DFT results

corundum-type Nb2Mg4O9, H(i) center; r2SCAN with HSE06 band edges; (-/+) level relative to the valence band maximum 3.82 eV; (-/+) level's depth below the conduction band minimum 1.46 eV
ScTeO3F [No. 52], Zr(Sc) center, 4c (0.25, 0, 0.18); r2SCAN with HSE06 band edges; full width at half maximum of the emission band at 300 K for hole capture at charge 0 0.85 eV
V3LaO9 [No. 11]; r2SCAN shifted to the HSE06 gap; n(589 nm) nearly ⊥ ab 2.13; refractive index along the b axis at 589 nm 2.15; principal refractive index at 589 nm (3° from a) 2.28
SnTlHF6 [No. 1]; r2SCAN shifted to the HSE06 gap; static refractive index n(0) 1.55; high-frequency dielectric constant ε_∞ 2.41; refractive index at 589 nm 1.57; birefringence Δn at long wavelengths 0.034; birefringence at 589 nm 0.035; Abbe number V_d 42
SnCdK2TeSeS2 [No. 1]; r2SCANh; total magnetic moment per atom 0.00 μ_B/atom
MgCd2Sc6Al3 [C2/m]; r2SCAN; θ_D from elastic constants 391.2 K
Bi2Au2SrBa [No. 164]; r2SCAN+rVV10; magnitude of C_Q(Sr) 2.85 MHz; highest zero-field quadrupole resonance frequency of the Sr nuclei 0.475 MHz; EFG V_zz (Bi) -56.9 ×10²¹ V/m²; EFG asymmetry parameter η at the Bi site 0.00; magnitude of C_Q(Bi) 581 MHz; highest zero-field quadrupole resonance frequency of the Bi nuclei 96.8 MHz
Ag4PdCa [No. 216]; r2SCAN; absorptive part of the interband relative permittivity at 0.5 eV 3.6; absorptive part of the interband relative permittivity at 0.75 eV 59; absorptive part of the interband relative permittivity at 1 eV 75; absorptive part of the interband relative permittivity at 1.25 eV 24; absorptive part of the interband relative permittivity at 1.5 eV 13; absorptive part of the interband relative permittivity at 2 eV 9.2
Ga4InIrLa [No. 123]; r2SCAN; electronic density of states N(E_F) with SO coupling 0.29 per eV per atom
VCu3Ba2S6 [No. 15]; r2SCAN shifted to the HSE06 gap; refractive index at 589 nm normal to the bc plane 2.99; refractive index at 589 nm for light polarized along c 3.27; refractive index along the b axis at 589 nm 3.35
SnBiBaF7 [No. 14]; r2SCAN; mass per unit volume 5.96 g/cm³; signed distance to the hull of all other phases (positive above) 5 meV atom⁻¹; E_coh per atom 4.42 eV atom⁻¹
PtSr2GeN [No. 11]; r2SCAN; mean Bader basin volume V_Bader of Sr 19.7 Å^3; mean Bader basin volume V_Bader of Pt 37.8 Å^3; mean Bader basin volume V_Bader of Ge 18.9 Å^3; mean Bader basin volume V_Bader of N 19.4 Å^3
Au2RhLa5N [No. 36]; r2SCAN; PDOS(E_F) of lanthanum 5d orbitals per eV per atom of La 0.73; PDOS(E_F) of lanthanum 4f orbitals per eV per atom of La 0.076; PDOS(E_F) of rhodium 4d orbitals per eV per atom of Rh 0.13; PDOS(E_F) of gold 5d orbitals per eV per atom of Au 0.044; PDOS(E_F) of nitrogen 2p orbitals per eV per atom of N 0.077
VCdAg2Te4 [No. 121], uniaxial strain ∥ [001]: -1.5%, transverse dimensions constant; PBEsol; total magnetic moment per atom 0.12 μ_B/atom
Al2Nb2Ti [No. 127]; r2SCAN; stiffness matrix element C11 275 GPa; stiffness matrix element C12 67.5 GPa; stiffness matrix element C13 110 GPa; stiffness matrix element C33 229 GPa; stiffness matrix element C44 131 GPa; stiffness matrix element C66 108 GPa
Co2B [No. 140], biaxially strained by +1.6% in the (001) plane; PBEsol; lowest q = 0 optical phonon frequency ν_opt (minus sign if imaginary) 165.1 cm^-1